| Formula | Symmetry | System | Method | Result |
|---|---|---|---|---|
| InY₄N₃ | P6₃/mmc | spin-orbit: if heavy | linear response in r2SCAN | λ 0.40 |
| NbTiC₂ | P6̄m2 | - | r2SCAN | frequency of the lowest Γ-point optical mode (negative values denote imaginary frequencies) 281.5 1/cm; basal-plane resistivity due to electron-phonon scattering at room temperature 34.46 μΩ cm; phonon-induced electrical resistivity in the c direction at room temperature 7.985 μΩ cm; electron-phonon coupling constant λ 0.470; electronic mean free path ℓ at room temperature 8.684 nm |
| Rb3Fe2S4 | Pnma | - | r2SCAN+rVV10 | volume per atom 26.8 A^3/atom |
| NbAlBaO₅ | C2/c | Ba-site vacancy (V_Ba) | r2SCAN with HSE06 band edges | double acceptor level (2-/1-) above Ev 1.53 eV; double acceptor level (2-/1-) below Ec 2.95 eV |
| Sc₃YO₆ | P2₁/m | - | r2SCAN | single-axis r.m.s. amplitude of vibration of O at 0 K 5.3 pm; single-axis r.m.s. amplitude of vibration of O at room temperature 7.0 pm; single-axis r.m.s. amplitude of vibration of Sc at 0 K 4.0 pm; single-axis r.m.s. amplitude of vibration of Sc at room temperature 6.3 pm; single-axis r.m.s. amplitude of vibration of Y at 0 K 3.4 pm; single-axis r.m.s. amplitude of vibration of Y at room temperature 6.1 pm |
| Sc2VO5 | C2 | - | r2SCAN+U | n(Sc 3d) per atom summed over filled states 1.2; occupied Sc 3d band center relative to the valence band maximum -4.39 eV; n(V 3d) per atom summed over filled states 2.9; occupied V 3d band center relative to the valence band maximum -4.11 eV; n(O 2p) per atom summed over filled states 4.9; occupied O 2p band center relative to the valence band maximum -4.12 eV |
| PdMgTb | P6̄2m | - | r2SCAN | volume per atom 21.6 A^3/atom |
| monoclinic In₂Ge₂O₇(010) on a tetragonal GeO₂(100) substrate | - | - | r2SCAN+rVV10 | W_sep 0.68 J/m2; minimum atom–atom distance between film and substrate 1.82 Å; interfacial dipole shift -0.93 eV |
| rhombohedral perovskite TiHgO₃ | R3̄c | hole carriers | r2SCAN+SOC | maximum PF/τ at room temperature 10 ×10¹⁰ W/(m K² s); maximum PF/τ at 600 K 29 ×10¹⁰ W/(m K² s); maximum PF/τ at 900 K 42 ×10¹⁰ W/(m K² s) |
| MgPtSbO6 | P-31c | 121Sb Mössbauer spectrum | r2SCAN | Sb IS vs. InSb 6.87 mm/s; e²qQ for Sb -3.30 mm/s; principal component of the electric field gradient at the antimony site 7.53 ×10²¹ V/m²; electric field gradient asymmetry η at the antimony nucleus 0.00 |
| Zn2TeSe | R3m | Se on Te's site, in the growth that favours it most | r2SCAN+rVV10 with HSE06 band edges | defect formation energy at mid-gap 0.02 eV |
| Mo2RuCu | P4mm | - | r2SCAN | a-axis lattice constant 3.181 Å; unit-cell parameter c 5.611 Å; ρ_calc 10.43 g cm⁻³; average nearest-neighbor distance 2.626 Å; minimum atomic pair distance r_min 2.606 Å |
| Pd₂NiTi | P4/mmm | - | r2SCAN | Im ε_inter at ħω = 0.5 eV 3.8; Im ε_inter at ħω = 0.75 eV 12; Im ε_inter at ħω = 1 eV 27; Im ε_inter at ħω = 1.25 eV 47; Im ε_inter at ħω = 1.5 eV 55; Im ε_inter at ħω = 2 eV 50 |
| Pb₂NaKBr₆ | R3 | - | r2SCAN+rVV10 | E_hull 51 meV/atom; cohesive energy 3.07 eV atom⁻¹; ρ_calc 4.53 g cm⁻³; formation energy with SOC -1.298 eV atom⁻¹ |
| AlScK₂O₄ | I4̄ | - | r2SCAN | energy separation ΔE to the next valence band 0.00 eV |
| 1T-TiSeS | - | - | rev-vdW-DF2 | D(E) averaged from about 0.2 eV below to about 0.2 eV above EF 0.273 states/eV per atom; average vF 3.350 10⁵ m/s; VRH shear modulus G 26.75 GPa; aggregate Young's modulus Y (VRH) 65.00 GPa; elastic modulus C11 120.8 GPa; elastic modulus C12 26.51 GPa |